r2SCAN+rVV10 run on fcc Rh(111)/triclinic In4Sn3O12(001) stack finished: shortest nearest-neighbor distance across the interface = 2.02 Å, interface dipole = -0.19 eV
r2SCAN+rVV10 run on fcc Pt(111)/rhombohedral ZnSnF6(01-12) stack finished: shortest nearest-neighbor distance across the interface = 2.45 Å, interface dipole = -0.17 eV
r2SCAN+rVV10 run on tetragonal PaAs2(001)/zinc-blende ZnTe(100) stack finished: shortest nearest-neighbor distance across the interface = 2.52 Å, interface dipole = -0.318 eV
r2SCAN+rVV10 run on tetragonal Fe2B(001)/cubic BeSe(100) stack finished: shortest nearest-neighbor distance across the interface = 2.05 Å, interface dipole = -1.09 eV
r2SCAN+rVV10 run on hexagonal Re(0001)/cubic RuSi(100) stack finished: shortest nearest-neighbor distance across the interface = 2.42 Å, interface dipole = 0.309 eV
r2SCAN+rVV10 run on cubic CoAl(110)/rhombohedral Y6WO12(11-20) stack finished: shortest nearest-neighbor distance across the interface = 1.91 Å, interface dipole = 3.51 eV
r2SCAN+rVV10 run on tetragonal WSi2(001)/orthorhombic Y3TaO7(010) stack finished: shortest nearest-neighbor distance across the interface = 1.63 Å, interface dipole = 0.66 eV
r2SCAN+rVV10 run on rutile RuO2(110)/SiO2(001) (P41212) stack finished: shortest nearest-neighbor distance across the interface = 1.64 Å
r2SCAN+rVV10 run on cubic Mo3Ga(100)/orthorhombic AlGaN2(010) [wurtzite (10-10)] stack finished: shortest nearest-neighbor distance across the interface = 2.01 Å, interface dipole = -0.09 eV
r2SCAN+rVV10 run on I4/mmm TiAl3(001) on Cmcm Sr2Ta2O7(010) finished: shortest nearest-neighbor distance across the interface = 1.95 Å, interface dipole = 1.09 eV
r2SCAN+rVV10 run on cubic Cu3VS4(100)/hexagonal ZnO(11-20) stack finished: shortest nearest-neighbor distance across the interface = 1.88 Å
r2SCAN+rVV10 run on P6/mmm MgB2(10-11) on Pm-3m BaSnO3(100) finished: shortest nearest-neighbor distance across the interface = 1.38 Å, interface dipole = 0.0469 eV
r2SCAN+rVV10 run on cubic MgAg(100)/CaFe2O4-type SrY2O4(001) stack finished: shortest nearest-neighbor distance across the interface = 2.01 Å, interface dipole = 1.78 eV
r2SCAN+rVV10 run on β-W(100)/cubic ScN(100) stack finished: shortest nearest-neighbor distance across the interface = 2.07 Å, interface dipole = 1.89 eV
r2SCAN+rVV10 run on P21/c MoO2(010) on P-3m1 BaMg2Bi2(0001) finished: shortest nearest-neighbor distance across the interface = 1.96 Å
r2SCAN+rVV10 run on cubic TbHg(100)/tetragonal CaHCl(001) stack finished: shortest nearest-neighbor distance across the interface = 2.74 Å, interface dipole = 0.65 eV
r2SCAN+rVV10 run on I41/amd Sn(110) on Fmmm Rb2P3(111) finished: shortest nearest-neighbor distance across the interface = 2.91 Å, interface dipole = 2.07 eV
r2SCAN+rVV10 run on cubic ZrRh3(111)/hexagonal MoS2(0001) stack finished: shortest nearest-neighbor distance across the interface = 2.31 Å, interface dipole = -0.26 eV
r2SCAN+rVV10 run on fcc Cu(111)/tetragonal Sr4P2O(101) stack, fit 3 finished: shortest nearest-neighbor distance across the interface = 2.34 Å, interface dipole = 3.17 eV
r2SCAN+rVV10 run on I41/amd YSi2(001) on P63/mmc WS2(0001) finished: shortest nearest-neighbor distance across the interface = 3.00 Å, interface dipole = 0.05 eV
r2SCAN+rVV10 run on marcasite-type NiSb2(110)/tetragonal Si3Ge(112) [diamond structure (110)] stack finished: shortest nearest-neighbor distance across the interface = 2.31 Å, interface dipole = -0.24 eV
r2SCAN+rVV10 run on tetragonal NbAs(001)/triclinic HfZrO4(101) [baddeleyite (-101)] stack finished: shortest nearest-neighbor distance across the interface = 1.97 Å
r2SCAN+rVV10 run on cubic NbO(100)/rhombohedral Ba2PCl(10-14) stack finished: shortest nearest-neighbor distance across the interface = 2.46 Å, interface dipole = 1.05 eV
r2SCAN+rVV10 run on fcc Al(100)/orthorhombic BaZnOS(010) stack finished: shortest nearest-neighbor distance across the interface = 2.54 Å, interface dipole = 0.922 eV